According to r2SCAN with HSE06 band edges, the point defect Zr_{Ba} in Ruddlesden-Popper Ba₂ZrO₄ (growth conditions giving the lowest defect formation energy) (remark: further charges may be stable) has a ΔE_f(q = +2) with the Fermi energy at the VBM of -4.87 eV, a ΔE_f(q = +1) with the Fermi energy at the VBM of -0.60 eV and a ΔE_f(q = 0) with the Fermi energy at the VBM of 3.88 eV. At the r2SCAN with HSE06 band edges level, the point defect Al_{N} in cubic AlN in F-43m (growth conditions giving the lowest defect formation energy) (remark: further charges may be stable) shows a ΔE_f(q = +2) with the Fermi energy at the VBM of 1.90 eV, a ΔE_f(q = +1) with the Fermi energy at the VBM of 5.38 eV, a ΔE_f(q = 0) with the Fermi energy at the VBM of 9.25 eV, a ΔE_f(q = -1) with the Fermi energy at the VBM of 13.11 eV and a ΔE_f(q = -2) with the Fermi energy at the VBM of 18.08 eV. According to r2SCAN with HSE06 band edges, the point defect Hᵢ in orthorhombic BaSi₂ in Pnma (growth conditions giving the lowest defect formation energy) (remark: further charges may be stable) has a ΔE_f(q = +1) with the Fermi energy at the VBM of 0.52 eV and a ΔE_f(q = -1) with the Fermi energy at the VBM of 2.14 eV. At the r2SCAN+rVV10 with HSE06 band edges level, the point defect N_{Te} in Nb₂SiTe₄ in P2₁/c (4e (0.38, 0.52, 0.62), under optimal growth conditions for forming this defect) shows a ΔE_f(q = +1) with the Fermi energy at the VBM of 3.05 eV, a ΔE_f(q = 0) with the Fermi energy at the VBM of 2.99 eV and a ΔE_f(q = -1) with the Fermi energy at the VBM of 3.23 eV. At the r2SCAN with HSE06 band edges level, the point defect C_{N} in chalcopyrite ZnSnN₂ (chemical potential limit: equilibrium with host decomposition phases) shows a ΔE_f(q = +3) with the Fermi energy at the VBM of 3.32 eV, a ΔE_f(q = +2) with the Fermi energy at the VBM of 2.34 eV, a ΔE_f(q = 0) with the Fermi energy at the VBM of 3.15 eV and a ΔE_f(q = -1) with the Fermi energy at the VBM of 4.20 eV. According to r2SCAN with HSE06 band edges, Zn on N's site in Zn4P6ON12 in I-43m (in equilibrium with the phases into which the crystal would decompose) (remark: further charges may be stable) has a ΔE_f(q = +1) with the Fermi energy at the VBM of 2.38 eV, a ΔE_f(q = 0) with the Fermi energy at the VBM of 5.22 eV, a ΔE_f(q = -1) with the Fermi energy at the VBM of 8.07 eV, a ΔE_f(q = -2) with the Fermi energy at the VBM of 12.74 eV and a ΔE_f(q = -3) with the Fermi energy at the VBM of 17.19 eV. At the r2SCAN+rVV10 with HSE06 band edges level, the point defect V_{O} in Bi(HSeO₃)(SeO₃) in Cc (4a site (0.22, 0.33, 0.62), most favorable growth conditions for the defect) (remark: further charges may be stable) shows a ΔE_f(q = +2) with the Fermi energy at the VBM of -2.12 eV, a ΔE_f(q = +1) with the Fermi energy at the VBM of -0.65 eV and a ΔE_f(q = 0) with the Fermi energy at the VBM of 1.35 eV. At the r2SCAN+rVV10 with HSE06 band edges level, the point defect Si_{Ga} in GaTeCl in Pnnm (growth conditions giving the lowest defect formation energy) shows a ΔE_f(q = +1) with the Fermi energy at the VBM of -0.32 eV, a ΔE_f(q = 0) with the Fermi energy at the VBM of 1.70 eV and a ΔE_f(q = -1) with the Fermi energy at the VBM of 4.04 eV.